First-principles data

AgAuIn3 [P2/m] by r²SCAN -> average volume per atom 23.1 Å^3/atom
SnTeSe [C2/m, #12], T/K = 600 by r²SCAN+rVV10 -> cubic anharmonicity of the forces at classical thermal amplitudes as a percentage of the harmonic term 29, 4ph percentage of the scattering rate of heat-carrying modes 10, Wigner coherence term as a percentage of total κ_L 8
Ba₆Rh₂PdAg [R3, #146] by r²SCAN -> D(E_F) 0.68 per eV per atom
VIrCuGa [F-43m] by HSE06 -> calculated minimum direct band gap 1.12 eV, bandgap calculated with spin–orbit coupling (SOC) 0.77 eV, calculated spin-orbit-corrected direct band-gap energy 0.97 eV
EuTe [Pm-3m, #221] by r²SCAN+rVV10 -> net spin moment 3.50 Bohr magnetons per atom
TaCr [P6₃/mmc, #194] by r²SCAN -> maximum ρλ over the transport axes 21.5 ×10⁻¹⁶ Ω m²
A15 Nb3Ge [Pm-3n], (111) surface by r²SCAN+rVV10 -> workfunction 3.86 eV
Nd₂Zn₁₇ [R-3m, #166] by r²SCAN -> energy of the highest-frequency phonon mode 32 meV
SiAs [R3m, #160], with the lattice vectors of SiP by LDA -> bulk modulus 66 GPa
BaMg₂In₂ [P4/mmm, #123] by r²SCAN -> ε_1 at 633 nm -12, ε_2 at 633 nm 14
ordered CuInTe₀.₅S₁.₅ [C2, #5] by HSE06 -> calculated minimum direct band gap 1.07 eV, bandgap calculated with spin–orbit coupling (SOC) 1.01 eV
Ba₄Pd₂Ag₅ [P2/m, #10] by r²SCAN -> D(E_F) 0.37 per eV per atom
L12 FeNi₃ [Pm-3m, #221] by MS2 -> bulk modulus 214 GPa
SnICl [Pnma], electrons by HSE06+SOC -> Seebeck coefficient at 300 K and a carrier concentration of 1e+18 cm⁻³ -519 μV K⁻¹, Seebeck coefficient at 300 K and a carrier concentration of 1e+19 cm⁻³ -321 μV K⁻¹, Seebeck coefficient at 300 K and a carrier concentration of 1e+20 cm⁻³ -137 μV K⁻¹, Seebeck coefficient at 300 K and a carrier concentration of 1e+21 cm⁻³ -45 μV K⁻¹
ordered Cd₀.₅Zn₀.₅Te [R3m, #160] by B3PW91 -> calculated energy gap 1.92 eV
CrZrTi2S6 [R3] by r²SCAN+SOC -> Zr orbital moment for magnetization along the a axis -0.001 Bohr magnetons
Lu₃Os [Pnma, #62] by r²SCAN -> G 37.0 GPa, elastic modulus 95.9 GPa, Poisson's ratio σ 0.30, ρ 12.2 g/cm3, bulk modulus 78.3 GPa, universal elastic anisotropy index 0.29
NaPmBr₄ [P2/m, #10] by r²SCAN+rVV10 -> shortest Pm–Br bond length 2.83 Å, shortest Na–Br bond length 2.93 Å
Li₄AuI₂Cl [P2/m, #10] by PBEsol+D3 (remark: doubtful) -> directionally averaged hole effective mass (harmonic mean) 0.447 m_0
amorphous Al2SiO5, O vacancy, mean over sites by HSE06 (remark: this method failed its lab check; a learned potential made the glass; HSE06 spreads holes too much in silica) -> (2+/1+) double donor level above the valence band 4.18 eV, (2+/1+) double donor level below the conduction band 1.56 eV, (1+/0) donor level above the valence band 2.63 eV, (1+/0) donor level below the conduction band 3.11 eV, (0/1−) acceptor level above the valence band 5.43 eV, (0/1−) acceptor level below the conduction band 0.31 eV
MnPd5As [P4/mmm], neutral Mn interstitial, 28-atom cell, from the pure elements by HSE06 (remark: doubtful: it includes the strain energy of another functional's geometry) -> defect formation enthalpy ΔH_f -0.31 eV
Ti₂VIr₂CuAl₂ [P-4m2, #115] by r²SCAN+SOC -> spin contribution to the magnetization 0.22 T
La4Ge2Bi [I-42d] by r²SCAN -> D(E_F) 0.66 per eV per atom
Y5ZrZn4 [P4/mmm] by r²SCAN -> net spin moment 0.00 Bohr magnetons per atom
MgHg2Te3 [I-4m2] by r²SCAN -> lowest zone-centre optic mode frequency (negative when imaginary) 19.63 cm^-1
Bi5Al2O12 [C2/m] by r²SCAN -> bulk modulus 131 GPa
ordered Sc₀.₂₅In₀.₅Al₀.₂₅N [P2/m, #10], carbon substitutional on nitrogen (next to 2 Al, 3 In and 1 Sc), 1 out of 16 by LDA (remark: doubtful) -> M_tot per cell 0.301 Bohr magnetons, highest spin magnetic moment among all atomic sites 0.045 Bohr magnetons
La₃Y₂Pd₂ [C2/m, #12] by r²SCAN -> bulk modulus 41 GPa
Ti₄CrC₂N₃ [I4mm, #107] by HSE06 (remark: not the ground state; doubtful) -> average volume per atom 9.5 Å^3/atom
LaO₂(1 0 0) slab [Immm, #71], 11.1 Å thin film by SevenNet-0+D3(BJ) (machine-learned potential) -> surface energy γ 1.16 J m-2
ZnIn2Te3Se [P1], In vacancy, site 1a at 0.48 0.52 1.0, in the growth that favours it most by r²SCAN+rVV10 with HSE06 band edges -> defect formation energy at the valence band maximum (q = +3) 2.18 eV, defect formation energy at the valence band maximum (q = +2) 1.99 eV, defect formation energy at the valence band maximum (q = +1) 1.87 eV, defect formation energy at the valence band maximum (q = 0) 2.46 eV, defect formation energy at the valence band maximum (q = -1) 2.78 eV, defect formation energy at the valence band maximum (q = -2) 3.57 eV
Pnma AlO2H(100) on C2/c CaAl4O7(100) by r²SCAN+rVV10 -> work of separation per unit area 0.720 J m-2, minimum interfacial distance 1.66 Å, interfacial dipole 0.309 eV